Crystal & Symmetry & Theory & Result & observed \\
\hline
K3Ca2HgF9 & P-3m1, trigonal & r2SCAN shifted to the HSE06 gap & n(0) 1.44; electronic contribution to the dielectric constant 2.08; refractive index n (λ = 589 nm) 1.45; birefringence in the long-wavelength limit 0.001; birefringence at 589 nm 0.001; ν_d 73 & - \\
strontium hexaaluminate & P63/mmc, hexagonal & r2SCAN shifted to the HSE06 gap & n(0) 1.71; electronic contribution to the dielectric constant 2.94; refractive index n (λ = 589 nm) 1.73; birefringence in the long-wavelength limit 0.007; birefringence at 589 nm 0.007; ν_d 81 & refractive index = 1.694 (at 589 nm, along c) \\
CsSrCo2Br8 & P-1, triclinic & r2SCAN+U+rVV10 shifted to the HSE06 gap & n(0) 2.03; electronic contribution to the dielectric constant 4.12; refractive index n (λ = 589 nm) 1.76; birefringence in the long-wavelength limit 0.339; birefringence at 589 nm 0.447; photon energy at which the direct absorption coefficient reaches 1 μm⁻¹ 1.02 eV & - \\
Cs2NpO4(O2) & Immm, orthorhombic & r2SCAN shifted to the HSE06 gap & n(0) 1.76; electronic contribution to the dielectric constant 3.11; refractive index n (λ = 589 nm) 1.81; birefringence in the long-wavelength limit 0.206; birefringence at 589 nm 0.205; photon energy at which the direct absorption coefficient reaches 1 μm⁻¹ 2.71 eV & - \\
FePaV2O8 & Cm, monoclinic & r2SCAN+U shifted to the HSE06 gap & n(0) 2.16; electronic contribution to the dielectric constant 4.64; refractive index n (λ = 589 nm) 2.29; birefringence in the long-wavelength limit 0.202; birefringence at 589 nm 0.211; photon energy at which the direct absorption coefficient reaches 1 μm⁻¹ 2.01 eV & - \\
metascolecite (CaAl2Si3O10·2H2O) & - & r2SCAN shifted to the HSE06 gap & n(0) 1.49; electronic contribution to the dielectric constant 2.22; refractive index n (λ = 589 nm) 1.50; birefringence in the long-wavelength limit 0.016; birefringence at 589 nm 0.017; ν_d 78 & CaSi3Al2O10(H2O)2 (metascolecite): refractive index = 1.523 (at 589 nm, mean index, partly dehydrated scolecite) \\
Mn3Cr2Si3O12 & Ia-3d, cubic & r2SCAN+U shifted to the HSE06 gap & n(0) 1.86; electronic contribution to the dielectric constant 3.46; refractive index n (λ = 589 nm) 1.89; ν_d 47; photon energy at which the direct absorption coefficient reaches 1 μm⁻¹ 4.89 eV; theoretical E_onset − E_g 0.29 eV & - \\
IrBr2Cl & C2/m, monoclinic & r2SCAN+rVV10 shifted to the HSE06 gap & n(0) 2.30; electronic contribution to the dielectric constant 5.27; refractive index n (λ = 589 nm) 2.42; birefringence in the long-wavelength limit 0.226; birefringence at 589 nm 0.282; ν_d 12 & - \\
MgScNpO6 & P-31c, trigonal & r2SCAN shifted to the HSE06 gap & n(0) 2.21; electronic contribution to the dielectric constant 4.87; refractive index n (λ = 589 nm) 2.30; birefringence in the long-wavelength limit 0.095; birefringence at 589 nm 0.103; ν_d 15 & - \\
Sr2MgAs2 & Cmc21, orthorhombic & r2SCAN+rVV10 shifted to the HSE06 gap & n(0) 2.76; electronic contribution to the dielectric constant 7.59; refractive index n (λ = 589 nm) 3.28; birefringence in the long-wavelength limit 0.027; birefringence at 589 nm 0.139; photon energy at which the direct absorption coefficient reaches 1 μm⁻¹ 1.99 eV & - \\
lithium tartrate & P21/c, monoclinic & r2SCAN+rVV10 shifted to the HSE06 gap & n(0) 1.60; electronic contribution to the dielectric constant 2.55; refractive index n (λ = 589 nm) 1.61; birefringence in the long-wavelength limit 0.160; birefringence at 589 nm 0.168; ν_d 62 & - \\
La2Se3 & P21/m & r2SCAN+rVV10 shifted to the HSE06 gap & n(0) 2.65; electronic contribution to the dielectric constant 7.04; refractive index n (λ = 589 nm) 2.95; birefringence in the long-wavelength limit 0.060; birefringence at 589 nm 0.049; photon energy at which the direct absorption coefficient reaches 1 μm⁻¹ 1.97 eV & - \\
CsRbSiTe2S & C2/m, monoclinic & r2SCAN+rVV10 shifted to the HSE06 gap & n(0) 2.08; electronic contribution to the dielectric constant 4.34; refractive index n (λ = 589 nm) 2.20; birefringence in the long-wavelength limit 0.244; birefringence at 589 nm 0.333; ν_d 12 & - \\
LiCoGaF6 & P42nm, tetragonal & r2SCAN+U shifted to the HSE06 gap & n(0) 1.48; electronic contribution to the dielectric constant 2.19; refractive index n (λ = 589 nm) 1.49; birefringence in the long-wavelength limit 0.023; birefringence at 589 nm 0.023; ν_d 87 & - \\
BaMg(SO4)2 & R-3 & r2SCAN shifted to the HSE06 gap & n(0) 1.64; electronic contribution to the dielectric constant 2.70; refractive index n (λ = 589 nm) 1.66; birefringence in the long-wavelength limit 0.021; birefringence at 589 nm 0.022; ν_d 83 & - \\
CsInO2 & I-42d, tetragonal & r2SCAN shifted to the HSE06 gap & n(0) 1.84; electronic contribution to the dielectric constant 3.38; refractive index n (λ = 589 nm) 1.89; birefringence in the long-wavelength limit 0.043; birefringence at 589 nm 0.042; ν_d 20 & - \\
SrCaZnAsP & Cmc21 & r2SCAN shifted to the HSE06 gap & n(0) 2.92; electronic contribution to the dielectric constant 8.50; refractive index n (λ = 589 nm) 3.35; birefringence in the long-wavelength limit 0.046; birefringence at 589 nm 0.198; photon energy at which the direct absorption coefficient reaches 1 μm⁻¹ 1.73 eV & - \\
NdCoH6 & R-3m, rhombohedral & r2SCAN shifted to the HSE06 gap & n(0) 2.43; electronic contribution to the dielectric constant 5.90; refractive index n (λ = 589 nm) 2.55; birefringence in the long-wavelength limit 0.050; birefringence at 589 nm 0.065; ν_d 15 & - \\
RbLi3(NO3)4 & R32, rhombohedral & r2SCAN shifted to the HSE06 gap & n(0) 1.62; electronic contribution to the dielectric constant 2.63; refractive index n (λ = 589 nm) 1.64; birefringence in the long-wavelength limit 0.280; birefringence at 589 nm 0.300; ν_d 39 & - \\
samarium oxycarbonate & Cmcm, orthorhombic & r2SCAN shifted to the HSE06 gap & n(0) 1.85; electronic contribution to the dielectric constant 3.43; refractive index n (λ = 589 nm) 1.88; birefringence in the long-wavelength limit 0.090; birefringence at 589 nm 0.095; ν_d 51 & - \\
NaZnCrO4 & I-4, tetragonal & r2SCAN+U shifted to the HSE06 gap & n(0) 1.82; electronic contribution to the dielectric constant 3.32; refractive index n (λ = 589 nm) 1.89; birefringence in the long-wavelength limit 0.028; birefringence at 589 nm 0.049; photon energy at which the direct absorption coefficient reaches 1 μm⁻¹ 2.61 eV & - \\
CuCdAlTe3 & Cm, monoclinic & r2SCAN+rVV10 shifted to the HSE06 gap & n(0) 2.81; electronic contribution to the dielectric constant 7.89; refractive index n (λ = 589 nm) 3.16; birefringence in the long-wavelength limit 0.075; birefringence at 589 nm 0.274; photon energy at which the direct absorption coefficient reaches 1 μm⁻¹ 1.77 eV & - \\
ZrOSe & P4/nmm & r2SCAN shifted to the HSE06 gap & n(0) 3.25; electronic contribution to the dielectric constant 10.5; refractive index n (λ = 589 nm) 3.79; birefringence in the long-wavelength limit 0.039; birefringence at 589 nm 0.110; photon energy at which the direct absorption coefficient reaches 1 μm⁻¹ 1.87 eV & - \\
SrAu2S2 & I41/amd & r2SCAN+rVV10 shifted to the HSE06 gap & n(0) 2.58; electronic contribution to the dielectric constant 6.65; refractive index n (λ = 589 nm) 2.81; birefringence in the long-wavelength limit 0.043; birefringence at 589 nm 0.005; photon energy at which the direct absorption coefficient reaches 1 μm⁻¹ 2.46 eV & - \\